According to r²SCAN, KLiBeCl4 in P2_1/m, monoclinic has an energy above hull of 25 meV/atom, a cohesive energy of 3.58 eV/atom and a density of 2.05 g/cm³. At the r²SCAN level, YAgF4 in Pnma, orthorhombic shows an energy above hull of 0.0 meV/atom, a cohesive energy of 5.14 eV/atom and a density of 5.80 g/cm³. At the r²SCAN level, CaBePF in P4/nmm shows an energy above hull of 0.0 meV/atom, a cohesive energy of 4.67 eV/atom and a density of 2.82 g/cm³. At the r2SCAN+rVV10 level, C13H16N2O3 in P-1, triclinic shows an energy above hull of 154 meV/atom, a cohesive energy of 4.84 eV/atom and a density of 1.44 g/cm³. At the r2SCAN+rVV10 level, C6H18MgN4O12S2 in P-1 shows an energy above hull of 163 meV/atom, a cohesive energy of 4.30 eV/atom and a density of 1.75 g/cm³. At the r²SCAN level, Rb2KZrOF5 in I4mm, tetragonal shows an energy above hull of 32 meV/atom, a cohesive energy of 4.88 eV/atom and a density of 3.57 g/cm³. At the r2SCAN+U level, Co3Ti(PO4)4 in Pm shows an energy above hull of 47 meV/atom and a density of 3.68 g/cm³. According to r2SCAN+rVV10, Ba3Ge2P4 in C2/c has an energy above hull of 94 meV/atom, a cohesive energy of 4.07 eV/atom and a density of 4.41 g/cm³. At the r2SCAN+rVV10 level, C4H7N9 in P2_1/c, monoclinic shows an energy above hull of 287 meV/atom, a cohesive energy of 4.44 eV/atom and a density of 1.63 g/cm³. According to r2SCAN+rVV10, K2MnP2S6 in P2_1/c, monoclinic has an energy above hull of 0.0 meV/atom, a cohesive energy of 3.73 eV/atom and a density of 2.43 g/cm³. According to r2SCAN+U+rVV10, RbCo2PdBr8 in P-1, triclinic has an energy above hull of 92 meV/atom and a density of 4.58 g/cm³. According to r2SCAN+rVV10, C2H2BrN3Zn in P21/c has an energy above hull of 115 meV/atom, a cohesive energy of 4.44 eV/atom and a density of 2.69 g/cm³. According to r2SCAN+U, Rb3Li2UBr9 in P-3m1, trigonal has an energy above hull of 31 meV/atom and a density of 4.02 g/cm³. According to r²SCAN, Li6O(AsO4)I in F-43m, cubic has an energy above hull of 23 meV/atom, a cohesive energy of 4.07 eV/atom, a density of 3.44 g/cm³ and a formation energy with spin-orbit coupling of -1.930 eV/atom. According to r²SCAN, Sm(SeO3)Cl in Pnma, orthorhombic (remark: 4f levels left out) has an energy above hull of 0.0 meV/atom and a density of 4.42 g/cm³. According to r²SCAN, strontium carbonate in C2/m, monoclinic has an energy above hull of 46 meV/atom, a cohesive energy of 6.00 eV/atom and a density of 3.64 g/cm³. Measurements on SrCO3 (strontianite, Pnma) find a density of 3.75 g/cm³. At the r2SCAN+rVV10 level, BaHfBr6 in C2/m shows an energy above hull of 47 meV/atom, a cohesive energy of 4.12 eV/atom, a density of 4.89 g/cm³ and a formation energy with spin-orbit coupling of -1.889 eV/atom. At the r²SCAN level, NaLiB2N2H10 in P-1 shows an energy above hull of 34 meV/atom, a cohesive energy of 3.43 eV/atom and a density of 1.07 g/cm³. At the r2SCAN+rVV10 level, Al2(SO4)(OH)3Cl·6H2O in C2/c shows an energy above hull of 0.0 meV/atom, a cohesive energy of 4.13 eV/atom and a density of 2.02 g/cm³. At the r²SCAN level, RbSc2InS4 in P-6m2, hexagonal shows an energy above hull of 58 meV/atom, a cohesive energy of 4.63 eV/atom and a density of 3.71 g/cm³. At the r2SCAN+U level, Mn2VO4(OH) in Pnma, orthorhombic shows an energy above hull of 2 meV/atom and a density of 3.86 g/cm³. At the r²SCAN level, LaCu2InO4 in P-3m1, trigonal shows an energy above hull of 131 meV/atom, a cohesive energy of 5.00 eV/atom and a density of 5.76 g/cm³. At the r2SCAN+U level, Ni5Sb(PO4)6 in R3, rhombohedral shows an energy above hull of 115 meV/atom, a density of 3.81 g/cm³ and a formation energy with spin-orbit coupling of -1.885 eV/atom. According to r2SCAN+rVV10, Cs2PbSe2S in C2/m, monoclinic has an energy above hull of 67 meV/atom, a cohesive energy of 3.13 eV/atom, a density of 4.70 g/cm³ and a formation energy with spin-orbit coupling of -0.926 eV/atom. At the r2SCAN+rVV10 level, Tl3IBr2 in P-3m1 shows an energy above hull of 30 meV/atom, a cohesive energy of 2.76 eV/atom, a density of 6.58 g/cm³ and a formation energy with spin-orbit coupling of -0.764 eV/atom. At the r²SCAN level, InAlO3 in P6_3/mmc, hexagonal shows an energy above hull of 32 meV/atom, a cohesive energy of 5.45 eV/atom and a density of 5.80 g/cm³. According to r2SCAN+rVV10, C9H12N4O3 in P-1, triclinic has an energy above hull of 155 meV/atom, a cohesive energy of 4.80 eV/atom and a density of 1.52 g/cm³. According to r2SCAN+rVV10, alpha-Tl2TeO3 in Pban has an energy above hull of 0.0 meV/atom, a cohesive energy of 3.65 eV/atom, a density of 8.27 g/cm³ and a formation energy with spin-orbit coupling of -0.959 eV/atom. At the r2SCAN+rVV10 level, C24H18N4 in P-1, triclinic shows an energy above hull of 236 meV/atom, a cohesive energy of 5.29 eV/atom and a density of 1.39 g/cm³. According to r²SCAN, Sr2CePuN4 in P2/m, monoclinic has an energy above hull of 8 meV/atom, a cohesive energy of 5.10 eV/atom, a density of 7.59 g/cm³ and a formation energy with spin-orbit coupling of -1.376 eV/atom. At the r²SCAN level, bismuth scandium oxide in Pcca, orthorhombic shows an energy above hull of 89 meV/atom, a cohesive energy of 5.45 eV/atom, a density of 6.63 g/cm³ and a formation energy with spin-orbit coupling of -2.393 eV/atom. According to r2SCAN+rVV10, NaH3 in C2/m, monoclinic has an energy above hull of 68 meV/atom, a cohesive energy of 2.12 eV/atom and a density of 0.81 g/cm³.